Calculated properties

Within r2SCAN+U, LiCo(SeO4)2 [C2/m] is found to have an electron effective mass m* of 8.20 m0.
CaO [No. 194] was studied in r2SCAN, where its electron effective mass m* equals 0.70 m0. Experimentally, CaO (phase not stated) has an electron mass of 0.5 m_e (700 K, Hall mobility).
Within r2SCAN+U, Fe8O9 [No. 2] is found to have an electron effective mass m* of 36.00 m0.
Within r2SCAN, In2TiO5 [No. 62] is found to have an electron effective mass m* of 0.32 m0.
Na2SrSnSe4 [No. 121] was studied in WC, where its electron effective mass m* equals 0.24 m0.
Within r2SCAN+rVV10, AlSb2Te2BrCl4 [C2/c] is found to have an electron effective mass m* of 0.23 m0.
Within HSE06 with spin-orbit coupling where it matters, over all directions, ZnGa2SiN4 [No. 121] is found to have an electron effective mass m* of 0.27 m0.
Within r2SCAN+rVV10, Ba2BeAs2 [No. 72] is found to have an electron effective mass m* of 0.37 m0.